[PBE] chromium manganese arsenide CrMnAs2 in P2_1/m: magnetic moment per formula unit = 0.00 μB
[rev-vdW-DF2] AgBaFSe in P4/nmm: magnetic moment per formula unit = 0.00 μB
[r2SCAN] lithium tin sulfide Li4SnS4 in P4_2/nmc: magnetic moment per formula unit = 0.00 μB
[PBE] VMnNiGa in P-43m: magnetic moment per formula unit = 0.00 μB
[PBE] manganese copper germanide MnCu3Ge in P4/nmm: magnetic moment per formula unit = 0.00 μB
[r2SCAN] strontium calcium tin oxide SrCa3Sn4O12 in Pm: magnetic moment per formula unit = 0.00 μB
[r²SCAN+rVV10] Co-Rh-Bi compound CoRh3Bi8 in P1: magnetic moment per formula unit = 0.00 μB
[r²SCAN+rVV10] Sb10Se3 in R-3m: magnetic moment per formula unit = 0.00 μB
[r2SCAN] sodium lead iodide Na2PbI4 in I4/mmm: magnetic moment per formula unit = 0.00 μB
[PBE] FePt2Ni in R3m (remark: another spin order may be lower): magnetic moment per formula unit = 3.96 μB
[r2SCAN] ThAsN in P4/nmm: magnetic moment per formula unit = 0.00 μB
[WC] cesium rubidium nickel iodide CsRbNiI5 in Imm2 (remark: another spin order may be lower): magnetic moment per formula unit = 1.00 μB
[r2SCAN] Ba-Ag-Bi compound BaAg2Bi2 in I4/mmm: magnetic moment per formula unit = 0.00 μB
[r²SCAN+U] calcium tantalum tungsten oxide Ca2TaWO6 in P2_1/c: magnetic moment per formula unit = 0.00 μB
[MVS] Cr-Pt compound Cr5Pt in Cmmm (remark: doubtful; another spin order may be lower): magnetic moment per formula unit = 3.95 μB
[HSE06] V-Au-Ag compound VAu5Ag2 in I4/mmm (remark: another spin order may be lower): magnetic moment per formula unit = 2.63 μB
[r2SCAN] rubidium hafnium nitride RbHf5N6 in P-6m2: magnetic moment per formula unit = 0.00 μB
[BLYP] Ni5Au in P4/mmm (remark: another spin order may be lower): magnetic moment per formula unit = 2.86 μB
[PBE] rutile CuF2 in P4_2/mnm (remark: other calculations of this phase find no net moment): magnetic moment per formula unit = 1.00 μB
[mBEEF] lanthanum yttrium manganese silicide LaYMn4Si4 in Cmmm (remark: another spin order may be lower): magnetic moment per formula unit = 9.06 μB
[r²SCAN+rVV10] C8H24Br3N4O4Pd in C2: magnetic moment per formula unit = 0.00 μB
[r2SCAN] cesium sodium neptunium fluoride Cs2NaNpF6 in Fm-3m: magnetic moment per formula unit = 4.0 μB
[mBEEF] iron boride Fe5B2 in Cmmm: magnetic moment per formula unit = 11.51 μB
[PBEsol] Lu-Dy-Fe compound LuDyFe4 in F-43m (remark: another spin order may be lower): magnetic moment per formula unit = 0.69 μB
[SCAN] barium vanadium oxide BaVO3 in Pm-3m (remark: doubtful): magnetic moment per formula unit = 1.00 μB
[PBE] NaCr2S4 in P2/m: magnetic moment per formula unit = 5.01 μB
[r2SCAN] lead tungsten oxide Pb2WO5 in Cc: magnetic moment per formula unit = 0.00 μB
[r²SCAN+rVV10] iron nickel zinc nitride Fe2NiZnN in P4/mmm (remark: another spin order may be lower): magnetic moment per formula unit = 5.00 μB
[AM05] lanthanum iron zinc oxide La2FeZnO6 in R-3 (remark: other calculations of this phase find no net moment): magnetic moment per formula unit = 2.00 μB
[r²SCAN+rVV10] rubidium copper oxide RbCuO in I4/mmm: magnetic moment per formula unit = 0.00 μB
[r²SCAN+rVV10] BC3Sc3 in P4/mmm: magnetic moment per formula unit = 0.00 μB
[r2SCAN] Y-Zn-Ga compound YZnGa in P-3m1: magnetic moment per formula unit = 0.00 μB